First-principles data

According to GGA-PBEsol, β-Sn3N4 [P63/m] has a volume of the unit cell (Z = 2) of 232.1 Å³ and a volume per atom of 16.58 Å³.